Computed values

crystal & symmetry & system & theory & remark & result \\
\hline
Ba$_{2}$In$_{3}$Sr & No. 65 & - & r²SCAN & - & distance to the convex hull 44 meV per atom; E$_{coh}$ 2.71 eV atom⁻¹; Fermi-level density of states 0.56 per eV per atom; unrenormalized Sommerfeld coefficient γ$_{0}$ 7.98 mJ/(mol K²); calculated density 5.29 g/cm3 \\
GaPd$_{9}$Zr$_{2}$ & No. 123 & - & r²SCAN & - & distance to the convex hull 0.0 meV per atom; E$_{coh}$ 5.00 eV atom⁻¹; Fermi-level density of states 0.20 per eV per atom; unrenormalized Sommerfeld coefficient γ$_{0}$ 5.8 mJ/(mol K²); calculated density 10.76 g/cm3 \\
CuNi$_{2}$ & No. 164 & +1.5% isotropic strain within the (0001) plane & PBEsol+DMFT & - & Sommerfeld coefficient 42.69 mJ/(mol K²) \\
AgTi$_{2}$Zn$_{3}$ & No. 123 & - & r²SCAN & - & distance to the convex hull 42 meV per atom; E$_{coh}$ 2.97 eV atom⁻¹; Fermi-level density of states 0.43 per eV per atom; unrenormalized Sommerfeld coefficient γ$_{0}$ 6.12 mJ/(mol K²); calculated density 7.16 g/cm3 \\
Y3Fe & Cmcm & - & r²SCAN & - & distance to the convex hull 103 meV per atom; E$_{coh}$ 4.16 eV atom⁻¹; Fermi-level density of states 0.70 per eV per atom; unrenormalized Sommerfeld coefficient γ$_{0}$ 6.60 mJ/(mol K²); calculated density 4.91 g/cm3 \\
half-Heusler BiLuNi & - & - & r²SCAN & - & heat capacity at constant volume (50 K) 30.6 J/(mol K); heat capacity at constant volume (100 K) 56.7 J/(mol K); heat capacity at constant volume (200 K) 69.6 J/(mol K); heat capacity at constant volume (298 K) 72.3 J/(mol K); heat capacity at constant volume (600 K) 74.1 J/(mol K); heat capacity at constant volume (1000 K) 74.7 J/(mol K) \\
glassy Si-Zn-O (cation ratio Si:Zn = 86:14) & - & - & r2SCAN+rVV10 & a learned potential made the glass & vibrational entropy at 300 K 1.85 k_B per atom; zero-point vibrational energy (ZPVE) 100 meV per atom \\
iron diboride (FeB$_{2}$) & No. 166 & double counting: fixed, bands: pbesol, kelvin: 600 & PBEsol+DMFT at 600 K with a fixed double counting & - & DMFT magnetic-ion character of the band-edge states (lesser of the two edge values, 0 if there is no gap or a broad band defines it) 0.00 %; electronic heat capacity coefficient by DMFT 18 mJ/(mol K²) \\
Ba5La3Se8 & R-3m & - & r2SCAN+rVV10 & - & distance to the convex hull 33 meV per atom; E$_{coh}$ 5.16 eV atom⁻¹; Fermi-level density of states 0.39 per eV per atom; unrenormalized Sommerfeld coefficient γ$_{0}$ 14.7 mJ/(mol K²); calculated density 5.55 g/cm3 \\
AsPdTi$_{6}$ & No. 200 & - & r2SCAN, quasi-harmonic to first order, at constant pressure, with the electrons' part, if any & - & r2SCAN isobaric heat capacity at 300 K 193.6 J/(mol K) \\
Pd$_{5}$Te$_{2}$ & No. 15 & - & r²SCAN & - & distance to the convex hull 40 meV per atom; E$_{coh}$ 3.84 eV atom⁻¹; Fermi-level density of states 0.37 per eV per atom; unrenormalized Sommerfeld coefficient γ$_{0}$ 6.02 mJ/(mol K²); calculated density 10.25 g/cm3; formation energy with SOC -0.253 eV atom⁻¹ \\
CoFeSc$_{4}$ & No. 123 & - & PBEsol+DMFT & - & Sommerfeld coefficient 15.636 mJ/(mol K²) \\
CoMoNbRu & No. 216 & +2.4% uniaxial deformation along [111] & PBEsol+DMFT & - & Sommerfeld coefficient 14.412 mJ/(mol K²) \\
ZrTi7Ni5 & Imm2 & - & r²SCAN & - & distance to the convex hull 64 meV per atom; E$_{coh}$ 5.01 eV atom⁻¹; Fermi-level density of states 1.14 per eV per atom; unrenormalized Sommerfeld coefficient γ$_{0}$ 35.1 mJ/(mol K²); calculated density 6.28 g/cm3 \\
V5Cr & Cmmm & - & PBEsol+DMFT & - & Sommerfeld coefficient 28.296 mJ/(mol K²) \\
Mn$_{5}$RuV$_{6}$ & No. 71 & - & r²SCAN & - & distance to the convex hull 2 meV per atom; E$_{coh}$ 4.45 eV atom⁻¹; Fermi-level density of states 0.50 per eV per atom; unrenormalized Sommerfeld coefficient γ$_{0}$ 14.0 mJ/(mol K²); calculated density 7.04 g/cm3 \\
HfTa3C4 & R-3m & - & r2SCAN, harmonic & - & upper edge divided by lower edge of the lowest-frequency gap in the r2SCAN phonon spectrum (set to 1 without a gap) 2.48; DFT-r2SCAN zero point energy 68.8 meV per atom; r2SCAN vibrational entropy at 298 K 167.2 J/(mol K) \\
Zr3Cu4Si2 & P-62m & - & r²SCAN & - & heat capacity at constant volume (50 K) 44.1 J/(mol K); heat capacity at constant volume (100 K) 122.4 J/(mol K); heat capacity at constant volume (200 K) 186.3 J/(mol K); heat capacity at constant volume (298 K) 205.2 J/(mol K); heat capacity at constant volume (600 K) 219.6 J/(mol K); heat capacity at constant volume (1000 K) 222.3 J/(mol K) \\
Ti2VMo & Fm-3m & - & r²SCAN & - & distance to the convex hull 25 meV per atom; E$_{coh}$ 4.96 eV atom⁻¹; Fermi-level density of states 0.96 per eV per atom; unrenormalized Sommerfeld coefficient γ$_{0}$ 9.08 mJ/(mol K²); calculated density 6.34 g/cm3 \\
Nb14ZnSn & P4/mmm & - & r²SCAN & - & distance to the convex hull 67 meV per atom; E$_{coh}$ 5.94 eV atom⁻¹; Fermi-level density of states 1.09 per eV per atom; unrenormalized Sommerfeld coefficient γ$_{0}$ 41.0 mJ/(mol K²); calculated density 8.54 g/cm3; formation energy with SOC -0.013 eV atom⁻¹ \\
Sr2Mg(BO3)2 & C2/m & - & r²SCAN & - & 50 K vibrational entropy 10 J/(mol K); 100 K vibrational entropy 46 J/(mol K); 200 K vibrational entropy 125 J/(mol K); 298 K vibrational entropy 192 J/(mol K); 600 K vibrational entropy 341 J/(mol K); 1000 K vibrational entropy 469 J/(mol K) \\
Li$_{3}$PdPu$_{2}$Se$_{6}$ & No. 12 & - & r²SCAN & - & distance to the convex hull 75 meV per atom; E$_{coh}$ 3.89 eV atom⁻¹; Fermi-level density of states 0.13 per eV per atom; unrenormalized Sommerfeld coefficient γ$_{0}$ 3.6 mJ/(mol K²); calculated density 6.74 g/cm3; formation energy with SOC -1.337 eV atom⁻¹ \\
Gd$_{2}$O$_{5}$Ti & No. 14 & - & r²SCAN & - & 50 K vibrational entropy 13.6 J/(mol K); 100 K vibrational entropy 47.2 J/(mol K); 200 K vibrational entropy 116.8 J/(mol K); 298 K vibrational entropy 173.6 J/(mol K); 600 K vibrational entropy 295.2 J/(mol K); 1000 K vibrational entropy 392.8 J/(mol K) \\
BiIn$_{2}$Ni$_{3}$ & No. 191 & - & PBEsol+DMFT & - & Sommerfeld coefficient 10.548 mJ/(mol K²) \\